{"compound": "Fe3RhAl4", "space_group": "I4/mmm", "method": "r²SCAN", "volume of the unit cell [Å³]": 203.5, "number of atoms in the cell": 16}
{"compound": "SnGe2SiO8", "space_group": "Pm, #6", "method": "rigid-ion Morse (force field)", "unit cell volume [Å³]": 116.7, "number of atoms in the cell": 12}
{"compound": "SrCdHfSnO6", "space_group": "R3, #146", "method": "HSE06", "volume of the unit cell (hexagonal axes, 30 atoms) [Å³]": 390.3}
{"compound": "alpha-FeP4", "space_group": "P21/c", "method": "HSE06+D3", "conventional cell volume [Å³]": 411.3, "number of formula units Z": 6, "volume per atom [Å³]": 13.71}
{"compound": "Bi2Te3-type In2Te3", "space_group": "R-3m", "method": "rev-vdW-DF2", "cell volume (hexagonal axes) [Å³]": 462.7, "number of formula units Z": 3}
{"compound": "ScAl5N6", "space_group": "R3, #146", "method": "SevenNet-l3i5 (machine-learned potential)", "volume of the conventional unit cell (hexagonal axes) [Å³]": 403.0, "number of atoms in the cell": 36, "volume per atom [Å³]": 11.19}
{"compound": "Cs2LaBiSe4", "space_group": "P2/m, #10", "method": "PET-OMat-S (machine-learned potential)", "volume of the conventional unit cell [Å³]": 287.6, "number of formula units Z": 1, "volume per atom [Å³]": 35.95}
{"compound": "NbCo4Ge6", "space_group": "I-42m", "method": "PET-OMat-S (machine-learned potential)", "volume of the conventional unit cell (Z = 2) [Å³]": 326.9}
{"compound": "SbGaP2", "space_group": "P-4m2, #115", "method": "r²SCAN", "unit-cell volume [Å³]": 99.08, "number of atoms in the cell": 4}
{"compound": "TaSbO5", "space_group": "I4mm, #107", "method": "SevenNet-0 (machine-learned potential)", "volume of the unit cell (14 atoms) [Å³]": 263.9}
{"compound": "C15 NbCr2", "method": "OFR2", "volume of the conventional unit cell (Z = 8) [Å³]": 323.2}
{"compound": "Na4Br3F", "space_group": "Pm-3m, #221", "method": "r²SCAN", "volume of the unit cell [Å³]": 189.3, "number of atoms in the cell": 8}
{"compound": "zinc-blende ZnS", "method": "r²SCAN", "cell volume (Z = 4) [Å³]": 155.5}
{"compound": "RbHBrF", "space_group": "Ima2", "method": "r²SCAN", "unit-cell volume [Å³]": 397.1, "number of atoms in the cell": 16}
{"compound": "ThPd2", "space_group": "I4/mmm, #139", "method": "r²SCAN+rVV10", "volume of the unit cell (Z = 4) [Å³]": 247.7}
{"compound": "CrAu5", "space_group": "Pm", "method": "PBEsol", "cell volume [Å³]": 99.77, "number of formula units Z": 1}
{"compound": "diplatinum silicide", "space_group": "Fm-3m, #225", "method": "LAK", "unit cell volume [Å³]": 189.7, "number of atoms in the cell": 12, "volume per atom [Å³]": 15.80}
{"compound": "W2Mo2GeSi7", "space_group": "P4mm, #99", "method": "PBE", "volume of the unit cell [Å³]": 166.2, "number of formula units Z": 1}
{"compound": "MgBeSi", "space_group": "P6_3/mmc, #194", "method": "r²SCAN", "volume of the unit cell [Å³]": 92.94, "number of atoms in the cell": 6, "volume per atom [Å³]": 15.49}
{"compound": "VSiC2", "space_group": "P3m1, #156", "method": "SevenNet-0 (machine-learned potential)", "unit cell volume (12 atoms) [Å³]": 128.2}
{"compound": "Sc2ZrN3", "space_group": "P6_3/mmc, #194", "method": "r²SCAN", "unit cell volume (12 atoms) [Å³]": 139.1}
{"compound": "half-Heusler TaRuSb", "method": "PET-OMAD-S (machine-learned potential)", "unit cell volume [Å³]": 229.7, "number of formula units Z": 4, "volume per atom [Å³]": 19.14}
{"compound": "PtAu", "space_group": "R-3m, #166", "method": "rSCAN", "unit cell volume (hexagonal axes) [Å³]": 98.80, "number of atoms in the cell": 6}
{"compound": "Ba4Fe4O9", "space_group": "Cmm2, #35", "method": "r²SCAN+U", "volume of the unit cell [Å³]": 526.3, "number of atoms in the cell": 34, "volume per atom [Å³]": 15.48}
{"compound": "In4GaP4Bi", "space_group": "Imm2, #44", "method": "optB86b-vdW", "conventional cell volume (20 atoms) [Å³]": 540.3}
{"compound": "Cs3AlF6", "space_group": "I4/mmm", "method": "LDA", "cell volume [Å³]": 366.3, "number of formula units Z": 2}
{"compound": "Ruddlesden-Popper barium orthoplumbate", "method": "PBE", "volume of the conventional unit cell [Å³]": 259.0, "number of formula units Z": 2}
{"compound": "NbHfCN", "space_group": "P4/mmm, #123", "method": "PBEsol", "unit cell volume [Å³]": 44.95, "number of atoms in the cell": 4}
{"compound": "copper(II) selenide", "space_group": "P4/nmm, #129", "method": "r²SCAN+D3(BJ)", "cell volume V [Å³]": 74.84, "number of atoms in the cell": 4}
{"compound": "ZrMoGe", "space_group": "I4/mmm, #139", "method": "r²SCAN", "unit cell volume [Å³]": 212.8, "number of atoms in the cell": 12, "volume per atom [Å³]": 17.73}
{"compound": "CsFe3O4", "space_group": "I-42d, #122", "method": "r²SCAN+U", "volume of the conventional unit cell (Z = 4) [Å³]": 681.6}
{"compound": "Tl2HfO3", "space_group": "Cmcm", "method": "r²SCAN+rVV10", "cell volume (Z = 4) [Å³]": 437.0, "volume per atom [Å³]": 18.21}